C2H6IN (space group Pbca, No. 61); optB88-vdW; volume of the conventional unit cell (Z = 8): 969.5 Å³
Na3AgSn2S6 (space group C2/m); r2SCAN+rVV10; unit cell volume (Z = 2): 492.5 Å³; volume per atom: 20.52 Å³
CdI2-type vanadous chloride; r2SCAN+rVV10; unit cell volume (Z = 1): 63.27 Å³
SrPtAl (space group P-62m, No. 189); PET-OMAD-S (machine-learned potential); cell volume (9 atoms): 189.9 Å³
ferric fluoride (FeF3) (space group Pnma, No. 62); r2SCAN+U; volume of the conventional unit cell: 171.2 Å³; number of formula units Z: 4; volume per atom: 10.70 Å³
Ta2WS4Te2 (space group P3m1, No. 156); rev-vdW-DF2; unit cell volume (Z = 1): 195.6 Å³
La5Pt2 (space group C2/c, No. 15); DFT (r2SCAN); unit-cell volume: 885.6 Å³; number of atoms in the cell: 28
niobium(II) oxide (NbO) (space group Pm-3m, No. 221); BEEF-vdW; cell volume: 76.45 Å³; number of formula units Z: 3
LiLuS2 (space group I41/amd, No. 141); PET-OMat-S (machine-learned potential); volume of the conventional unit cell (16 atoms): 312.2 Å³; volume per atom: 19.51 Å³
MgCuP (space group P4/nmm, No. 129); rMS-RPBEl; unit-cell volume (Z = 2): 90.80 Å³; volume per atom: 15.13 Å³
Hf2Ti3Fe (space group R-3m); MACE-MPA-0 (machine-learned potential); conventional cell volume (hexagonal axes, Z = 3): 308.7 Å³
SiS2 (space group P6322); DFT-PBEsol; volume of the conventional unit cell (12 atoms): 332.4 Å³
Ca5Ag5Zn2 (space group C2/m, No. 12); DFT (r2SCAN); unit-cell volume: 593.8 Å³; number of formula units Z: 2
V2RuB2 (space group P4/mbm, No. 127); DFT (r2SCAN); unit-cell volume: 99.40 Å³; number of atoms in the cell: 10
chalcopyrite InAlAs2; hybrid DFT (HSE06); unit-cell volume: 407.2 Å³; number of formula units Z: 4; volume per atom: 25.45 Å³
Bi2O2Te (space group I4/mmm); DFT (r2SCAN); unit cell volume: 203.9 Å³; number of formula units Z: 2; volume per atom: 20.39 Å³
Sr4Sb2O (space group I4mm); DFT-PBEsol; cell volume (14 atoms): 418.3 Å³; volume per atom: 29.88 Å³
VMo11 (space group Immm); DFT (r2SCAN); volume of the unit cell: 370.6 Å³; number of formula units Z: 2; volume per atom: 15.44 Å³
MnPtS2 (space group P-3m1, No. 164); SevenNet-l3i5 (machine-learned potential) (remark: not the ground state); volume of the unit cell (4 atoms): 69.81 Å³
K3TeO4Cl (space group P-43m, No. 215); DFT-PBEsol; conventional cell volume: 204.2 Å³; number of formula units Z: 1
RbSbO3 (space group Pn-3); r2SCAN+rVV10; cell volume: 916.8 Å³; number of formula units Z: 12
hexagonal close-packed lanthanum metal; MACE-MPA-0 (machine-learned potential); unit-cell volume: 74.76 Å³; number of atoms in the cell: 2
MgGa2 (space group P6/mmm, No. 191); r2SCAN-L; volume of the unit cell (3 atoms): 54.32 Å³; volume per atom: 18.11 Å³
TaTiNb4Ge4 (space group P4/m); DFT (r2SCAN); cell volume (Z = 1): 165.1 Å³
PtNi3 (space group R-3m, No. 166); HSE12s (remark: doubtful: the cell isn't fully relaxed); unit cell volume (hexagonal axes, Z = 3): 161.7 Å³
PbZn3TeSe3 (space group Pm, No. 6); DFT-PBEsol; conventional cell volume (Z = 1): 209.8 Å³
yttrium dialuminide (YAl2) (space group Fd-3m, No. 227); DFT-PBE; unit cell volume (24 atoms): 487.0 Å³
CaMg2N2 (space group P-3m1); DFT-PBEsol; unit cell volume (Z = 1): 65.04 Å³
hafnium(III) nitride (HfN) (space group P63/mmc, No. 194); r2SCAN+rVV10; unit cell volume: 92.32 Å³; number of formula units Z: 4; volume per atom: 11.54 Å³
CoNiHf3Si4 (space group Cm, No. 8); PET-OMat-S (machine-learned potential); unit-cell volume: 271.7 Å³; number of formula units Z: 2; volume per atom: 15.10 Å³
PbAl2ZrO6 (space group P4/mmm, No. 123); DFT (r2SCAN); volume of the conventional unit cell (Z = 1): 101.7 Å³
CaC2-type strontium acetylide; vdW-DF3-opt2; volume of the conventional unit cell (6 atoms): 111.6 Å³